Calculated properties

LiHfPd$_6$ in No. 123 by DFT-r2SCAN → worst-axis resistivity scaling figure of merit ρ$_0$ × λ 11.5 ×10⁻¹⁶ Ω m²
Gd$_2$Re$_2$C$_3$ in No. 12 by DFT-r2SCAN → Fermi-level DOS including spin-orbit effects 0.35 per eV per atom
MnRb3H6 in Fm-3m by r2SCAN + spin-orbit coupling → μ$_{orb}$ of Mn (spins ∥ [1 1 $\bar{1}$]) 0.072 μ_B, μ$_{orb}$ of Mn (spins ∥ [1 $\bar{1}$ 0]) 0.015 μ_B
KInZrCl$_6$ in No. 163 by r2SCAN+rVV10 → energy above the hull (EAH) 53 meV atom⁻¹, cohesion energy 3.89 eV atom⁻¹, calculated density 2.72 g/cc
Ba$_4$SbBiO in No. 107 by DFT-PBEsol → lowest Γ-point phonon frequency excluding acoustic modes (imaginary reported as negative) 45.48 1/cm
InSbO$_4$ (indium antimonate) in No. 13 by DFT-HSE06 → calculated minimum direct band gap 3.02 eV
Mn$_3$N$_2$ (manganese(II) nitride) in No. 139, -3% [001] uniaxial strain by PET-OMat-S (machine-learned potential) (remark: not the ground state) → V/N 9.6 Å3/atom
chalcopyrite GaAs$_{0.5}$P$_{0.5}$, antisite P on the Ga sublattice by r2SCAN with HSE06 band edges → (1+/2+) thermodynamic transition level above the valence band edge 0.74 eV, (1+/2+) thermodynamic transition level below the conduction band edge 1.32 eV, (0/1+) thermodynamic transition level above the valence band edge 0.98 eV, (0/1+) thermodynamic transition level below the conduction band edge 1.07 eV, (1-/0) thermodynamic transition level above the valence band edge 1.62 eV, (1-/0) thermodynamic transition level below the conduction band edge 0.43 eV
InGaZnO glass (atomic ratio In:Ga:Zn:O = 14.3:14.3:14.3:57.1), Te replacing Ga by DFT-HSE06 (remark: this method failed its lab check; a learned potential made the glass; only 3 of 6 sites gave a value; often metastable) → std. dev. of the +1/0 charge transition level (above VBM, over sites) 0.08 eV
Mn$_3$Pd in No. 194, (10$\bar{1}$1) facet by DFT-r2SCAN → surface energy per unit area 1.52 J m⁻²
SiH glass (ρ = 2.073 g/cm³) by r2SCAN+rVV10 (remark: a learned potential made the glass) → average Born effective charge of H -0.60 e, average Born effective charge of Si 0.60 e
stannite Cu2CdSiTe4 in I-42m, Si on Cu's site by r2SCAN+rVV10 with HSE06 band edges → zero-phonon energy for hole capture at a centre of charge 0 1.04 eV, lattice reorganization energy λ (h⁺ capture, initial q = 0) 0.15 eV, mean energy of the phonons coupled to hole capture by a centre of charge 0 19 meV, lower-bound estimate of the Huang–Rhys parameter S for hole trapping in charge state 0 7.7, classical barrier height E$_b$ for nonradiative h⁺ capture at q = 0 1.37 eV, PL peak position for radiative hole capture by the 0 charge state 0.90 eV
Sc2IrAuC in P4/mmm by DFT-r2SCAN → Fermi-level density of states 0.26 per eV per atom
Zr$_2$Ni$_2$Bi in No. 127 by DFT-r2SCAN → wavelength at the reflectance minimum 510 nm, reflectance at the local minimum of the reflection spectrum 53 %
AgHg2InS4 in I-42m by PET-MAD-S 1.6 (machine-learned potential) → formation enthalpy -0.41 eV atom⁻¹
IrTiBaO6 in P312 by DFT-r2SCAN → elastic constant C$_{11}$ 190 GPa, elastic constant C$_{12}$ 97.8 GPa, elastic constant C$_{13}$ 60.4 GPa, elastic constant C$_{33}$ 113 GPa, elastic constant C$_{44}$ 33.6 GPa, elastic constant C$_{15}$ -16.9 GPa